Simulation summary

Crystal & Space group & Case & Theory & Remark & Result \\
\hline
CsFe(CO3)2 & R-3 & - & DFT-HSE06 & - & magnitude of the largest Fe magnetic moment within atomic spheres 4.11 Bohr magnetons \\
tetragonal Sr3GeO5 & P4/ncc & interstitial Sr (Sr_i), growth conditions giving the lowest defect formation energy & r²SCAN with HSE06 band edges & further charges may be stable & E_f(q = +1, EF = E_VBM) 2.79 eV; E_f(q = 0, EF = E_VBM) 5.78 eV \\
monoclinic Zr2Mn3Al & C2/m & - & DFT-r2SCAN & metallic, and in good metals electrons carry most of the heat & bulk-to-shear modulus ratio 1.14; longitudinal wave speed cL 5.64 km s⁻¹; sound velocity vT (shear mode) 3.59 km s⁻¹; mean sound velocity vm 3.94 km s⁻¹; TD 457 K; glass limit of κ_lat 1.1 W/m·K \\
tetragonal Ba2RhN2 & I4/mmm & - & DFT-HSE06 & - & computed minimum direct band gap 0.78 eV \\